r2SCAN+rVV10 run on monoclinic CrTeSe (space group C2/m, #12) finished: net magnetization = 0.83 μ_B/atom